Simulation summary

With r2SCAN+rVV10 shifted to the HSE06 gap, we obtain for C₉H₃BCl₄F₂N₂ (space group P1̄) a RI (long-wavelength limit) of 2.04, an ε_inf of 4.14, a long-wavelength Δn of 0.969, a Δn at 589 nm of 3.001 and a direct absorption onset at α = 1 μm⁻¹ of 2.07 eV. Calculations on AlCl₂F (space group Immm) with DFT-HSE06 yield a calculated Eg (direct) of 6.94 eV and a calculated energy gap including spin-orbit interaction of 6.90 eV. Calculations on ZrAl3-type InPd₃ with DFT-r2SCAN yield a cell parameter a of 4.089 Å, a unit cell dimension c of 15.36 Å, a density ρ of 11.23 g cm⁻³, a mean nearest-neighbour (NN) spacing of 2.799 Å, a shortest In–X distance (X in the first shell) of 2.805 Å and a longest In–X distance (X = first-shell neighbor) of 2.891 Å. With vdW-DF2, we obtain for Cu₃SrBa₂As₃ (space group R32) (+0.5% uniaxial strain along [11-20]) a calculated E_gap of 0.00 eV. Calculations on Si covered by a-Mg₀.₆P₀.₄O₁.₆ with r2SCAN with hybrid band edges (remark: a learned potential made the glass; this method failed its lab check) yield a conduction band discontinuity (Mg₀.₆P₀.₄O₁.₆ minus Si) of 3.05 eV and a valence band discontinuity (barrier for holes from Si into Mg₀.₆P₀.₄O₁.₆) of 4.231 eV. With DFT-r2SCAN, we obtain for La2MgIr4Sb3 (space group P-4m2) a ρ × λ (worst axis) of 32.3 ×10⁻¹⁶ Ω m². Calculations on Fr₂TeS₂ (space group Cmc2₁) with r2SCAN+rVV10 yield a Vzz at the Te nucleus of -95.0 ×10²¹ V/m², a η of the EFG at Te of 0.31, a Vzz at the S nucleus of 21.7 ×10²¹ V/m², a η of the EFG at S of 0.06, a size of the S NMR quadrupolar coupling CQ of 36.5 MHz and a S NQR frequency ν_NQR (highest line) of 18.3 MHz. Calculations on Ag₂GeS₃ (space group Cc) with WC (remark: doubtful: it includes the strain energy of another functional's geometry) yield an energy relative to the Imm2 ordering of -14.56 meV per atom. Calculations on ZnCoLa₂B (space group P4/nmm) with r2SCAN+rVV10 (remark: the magnetic order is undecided) yield a largest site-resolved magnetic moment of 0.13 Bohr magnetons, a volume magnetization μ0M of 0.02 T and an absolute value of the spin polarization at EF of 3 %. With DFT-r2SCAN, we obtain for Y3Ni7Al2 (space group R-3m) a PDOS(EF) of yttrium 4d orbitals per eV per atom of Y of 0.60, a PDOS(EF) of nickel 3d orbitals per eV per atom of Ni of 0.58 and a PDOS(EF) of aluminum 3p orbitals per eV per atom of Al of 0.40. Calculations on SnIr₄Mg₃ (space group Pmmm) with DFT-r2SCAN yield an Im ε_inter at ħω = 0.5 eV of 45, an Im ε_inter at ħω = 0.75 eV of 16, an Im ε_inter at ħω = 1 eV of 9.8, an Im ε_inter at ħω = 1.25 eV of 9.5, an Im ε_inter at ħω = 1.5 eV of 12 and an Im ε_inter at ħω = 2 eV of 16. With r2SCAN+rVV10, we obtain for GeTe (germanium telluride) (space group Cmcm) a density ρ of 5.385 g cm⁻³, a mean nearest-neighbour (NN) spacing of 2.559 Å, a cell parameter a of 3.941 Å, a unit cell dimension c of 4.253 Å and a mean distance between the germanium site and the 4 closest atoms of 2.559 Å. Experimentally, GeTe (R3m) has a density of 6.2 g/cm³ (approximate). Calculations on AuLaBaSe₂S (space group Cmcm) with r2SCAN+rVV10 yield a hole effective mass along [100] of 0.36 m_0, a hole eff. mass (b direction) of 0.96 m_0 and an effective mass of holes in the c direction of 1.5 m_0. With HSE06 with r2SCAN's spin-orbit shift, we obtain for 1L-BN/1L-SnSe a calculated bandgap of SnSe of 1.51 eV and a calculated bandgap of BN of 5.65 eV. Calculations on Ta₂Si/Si(111), with Ti segregated at the interface with DFT-r2SCAN yield an interfacial energy of 0.98 J/m2. Calculations on Rb₈I₄Br₃Cl (space group R3̄m) with r2SCAN+rVV10 yield a mean Bader basin volume V_Bader of Rb of 30.1 Å^3, a mean Bader basin volume V_Bader of I of 62.5 Å^3, a mean Bader basin volume V_Bader of Br of 49.5 Å^3 and a mean Bader basin volume V_Bader of Cl of 43.2 Å^3.